DFT results

compound, space group, system, theory, remark, result, lab value
Ni5Ge3 (21-1), C2/c, nonmagnetic calculation, DFT-r2SCAN, -, work function 4.84 eV, -
AgIn8, I4/mmm, -, DFT-r2SCAN, -, volume 24.9 Å³ per atom, -
Cu4ZnAl3, Pmma, "In substitutional on Al (In_Al) (site 1 of 3), 1 out of 12", r²SCAN+SOC, doubtful, substitution energy 0.95 eV, -
Ca7Ge3N2, Cmmm, -, DFT-r2SCAN, -, unscreened plasma energy of free electrons 1.89 eV; least unscreened plasma energy over polarisations 0.46 eV; lowest plasmon 7.87 eV; sunlight absorbed by an opaque piece 64 %; daylight through a 10 nm film 39 %; width of hyperbolic range 0.27 eV, -
CsCeSn2Cl8, P-1, -, r²SCAN+U shifted to the HSE06 gap, -, refractive index at long wavelengths 1.71; electronic permittivity 2.93; refractive index at 589 nm 1.74; birefringence at long wavelengths 0.059; birefringence at 589 nm 0.066; Abbe number 38, -
Si (001) contacted by NiBi2, -, -, DFT-r2SCAN, -, interface energy -0.03 J/m², -
Hf2FeSi2, P4/mbm, -, DFT-r2SCAN, -, plasma frequency 3.10 eV; rms Fermi velocity 4.08 ×10⁵ m/s; resistivity times mean free path 22.8 ×10⁻¹⁶ Ω m²; lowest plasma frequency 3.05 eV; highest plasma frequency 3.12 eV; resistivity times mean free path along best axis 22.2 ×10⁻¹⁶ Ω m², -
cesium hexafluoroplatinate(IV) (Cs2PtF6), Fm-3m, -, DFT-r2SCAN, -, field gradient Vzz (Cs) 0.00 ×10²¹ V/m²; field gradient Vzz (Pt) 0.00 ×10²¹ V/m²; field gradient Vzz (F) 20.9 ×10²¹ V/m²; field gradient's asymmetry (F) 0.00, -
InBSb2, P-4m2, +0.8% axial strain in the [001] direction, DFT-PBEsol, doubtful, resistivity at 300 K 81.7 μΩ cm, -
KCN, Pmmn, -, B3LYP, -, bulk modulus 15 GPa, "KCN (cubic, Fm-3m): bulk modulus = 14.3 GPa (single crystal, 298 K, derived from single-crystal elastic constants)"
lithiotantite (LiTa3O8), -, -, DFT-r2SCAN, -, isochoric specific heat at 298 K 0.329 J/(g K), -
Ag3Ga2Al6, R-3m, "Si substitutional on Al (Si_Al) (next to 9 Al and 3 Ga), 1 out of 24", r²SCAN+SOC, -, density of states within about 0.4 eV of the Fermi level 0.323 states/eV per atom, -
AgIrCl2F4, C2/m, -, DFT-r2SCAN, -, "electrons per atom (filled shells, F 2p) 5.5; band centre from the Fermi level (filled shells, F 2p) -4.41 eV", -
TiCoPdSn, I-4m2, -, DFT-r2SCAN, -, resistivity times mean free path along worst axis 37.0 ×10⁻¹⁶ Ω m²; spin polarisation of current 33 %, -
Ag2CdSiTe2Se2, C2, "Se vacancy (V_Se), at the chemical potential limit most favorable to the defect", r²SCAN+rVV10 with HSE06 band edges, -, formation energy with Fermi level at valence band top (charge +2) 1.22 eV; formation energy with Fermi level at valence band top (charge 0) 1.16 eV; formation energy with Fermi level at valence band top (charge -1) 2.25 eV; formation energy with Fermi level at valence band top (charge -2) 3.65 eV, -
zirconium tetrafluoride (ZrF4), P-1, -, r²SCAN shifted to the HSE06 gap, -, refractive index at 589 nm (at 59° from c) 1.58; refractive index at 589 nm (at 36° from a) 1.61; refractive index at 589 nm (at 44° from b) 1.63, -